Calculated properties

ordered Mg0.5Cd0.5S in P-4m2, No. 115 by r2SCAN → unit cell volume 192.0 Å³, number of atoms in the cell 8
NbVO4 in I4_1md, No. 109 by PBEsol → volume of the conventional unit cell 258.6 Å³, number of atoms in the cell 24, volume per atom 10.78 Å³
zinc-blende GaN by LDA → unit cell volume (8 atoms) 92.10 Å³, volume per atom 11.51 Å³
Hg3ZnS2Te2 in Amm2, No. 38 by HSE06 → conventional cell volume 459.9 Å³, number of formula units Z 2
AgSbTe2 in Amm2, No. 38 by r2SCAN → unit-cell volume (Z = 2) 224.0 Å³
GeHf5N8 in I-4, No. 82 by revPBE → unit cell volume 377.0 Å³, number of atoms in the cell 28, volume per atom 13.46 Å³
La2PdCu in Fm-3m by MACE-MPA-0 (machine-learned potential) → unit cell volume 396.3 Å³, number of formula units Z 4
LaScIn6 in P4/mmm, No. 123 by SevenNet-l3i5 (machine-learned potential) → cell volume V 202.4 Å³, number of atoms in the cell 8, volume per atom 25.30 Å³
V4CrRh in P63/mmc by r2SCAN → unit cell volume (Z = 2) 157.8 Å³
Ni6SiB2 in Immm, No. 71 by PBEsol → volume of the unit cell (Z = 4) 335.2 Å³
Zr3Al4C6 in R-3m, No. 166 by r2SCAN → unit cell volume (hexagonal axes) 475.0 Å³, number of formula units Z 3
Ti2Ru3Ni in R-3m, No. 166 by PBEsol → volume of the conventional unit cell (hexagonal axes, Z = 3) 254.9 Å³, volume per atom 14.16 Å³